crystal & space group & theory & remark & result \\
\hline
monoclinic VCrCa$_2$O$_6$ & No. 14 & r²SCANh & - & magnetic moment per formula unit 0.00 μB \\
tarbuttite (zinc hydroxide phosphate) & - & DFT (r2SCAN) & - & total spin moment per formula unit 0.00 μB \\
rhombohedral ZnMnNiY & No. 160 & hybrid DFT (HSE06) & another spin order may be lower & magnetic moment 4.12 μB/formula unit \\
trigonal Al$_4$As$_3$P & No. 156 & DFT (r2SCAN) & - & magnetic moment 0.00 μB/formula unit \\